Calculated properties

## Rh2Co5RuNi4 in Cm
HSEsol results
remark: another spin order may be lower
magnetic moment per formula unit: 17.26 μB

## Mo2NiSb in C2/m
r2SCAN results
magnetic moment per formula unit: 0.00 μB

## La2NiMnO6 (lanthanum nickel manganite) in C2/m
r2SCAN+U results
magnetic moment per formula unit: 5.0 μB

## VSn2NbS8 in P2/m
HSE06 results
remark: another spin order may be lower
magnetic moment per formula unit: 2.00 μB

## Co3Sn3H in P-6m2
r2SCAN results
remark: the magnetic order is undecided
magnetic moment per formula unit: 0.00 μB

## Ca3Mg6Sn2Si3 in P6_3/m
r2SCAN results
magnetic moment per formula unit: 0.00 μB

## Mn6RuPtC2 in P4/mmm
PBEsol results
remark: doubtful; another spin order may be lower
magnetic moment per formula unit: 7.73 μB

## Bi2(SeO3)2(SeO4) in C2/c
HSEsol results
magnetic moment per formula unit: 0.00 μB

## LiPdFeF6 in P-31c
PBE+U results
magnetic moment per formula unit: 3.00 μB

## Li5Ge2BO8 in P1
B3LYP results
magnetic moment per formula unit: 0.00 μB

## W4Ge3 in I4/mmm
r2SCAN results
magnetic moment per formula unit: 0.00 μB

## Eu2ZnO2Cl4 in P-4m2
r2SCAN results
remark: the magnetic order is undecided
magnetic moment per formula unit: 12.00 μB

## FeCd2Ag in P4/mmm
LDA results
remark: another spin order may be lower
magnetic moment per formula unit: 2.34 μB

## La2NiTiO6 in Fm-3m
LDA results
remark: another spin order may be lower
magnetic moment per formula unit: 2.0 μB

## Ti2Si in I4/mcm
r2SCAN results
magnetic moment per formula unit: 0.00 μB

## brucite Mg(OH)2 in P-3m1
r2SCAN results
magnetic moment per formula unit: 0.00 μB

## AlB2-type PuB2 in P6/mmm
r2SCAN results
remark: not the ground state
magnetic moment per formula unit: 4.43 μB

## HgCdTe2 in C2/m
r2SCAN results
magnetic moment per formula unit: 0.00 μB

## V5Co4Ge4 in P-43m
r2SCAN results
magnetic moment per formula unit: 1.03 μB

## LiP in Pna21
r2SCAN results
magnetic moment per formula unit: 0.00 μB

## ScInN2 in Pna2_1
r2SCAN results
magnetic moment per formula unit: 0.00 μB

## Nd3ZnN in Pm-3m
r2SCAN results
remark: 4f moments left out
magnetic moment per formula unit: 0.00 μB

## LiSrBi in P6_3/mmc
r2SCAN+rVV10 results
magnetic moment per formula unit: 0.00 μB

## IrSn in P-62m
r2SCAN results
magnetic moment per formula unit: 0.00 μB

## Mn3Cr4O12 in R3c
r2SCAN+U results
magnetic moment per formula unit: 21.00 μB

## Cr2NbO6 in P312
PBE results
magnetic moment per formula unit: 5.00 μB

## Bi4TeSe2 in R-3m
r2SCAN+D4 results
magnetic moment per formula unit: 0.00 μB

## NdNbO4 (neodymium niobate) in Cmc2_1
r2SCAN+rVV10 results
remark: 4f moments left out
magnetic moment per formula unit: 0.00 μB

## Nb3Mo3Al2 in R32
r2SCAN results
magnetic moment per formula unit: 0.00 μB

## KNaAl4Ge2 in P4/nmm
r2SCAN results
magnetic moment per formula unit: 0.00 μB

## RhPd3 in Pmmn
r2SCAN results
remark: another spin order may be lower
magnetic moment per formula unit: 2.82 μB

## Fe3V2CrO8 in R-3m
r2SCAN results
remark: another spin order may be lower
magnetic moment per formula unit: 18.94 μB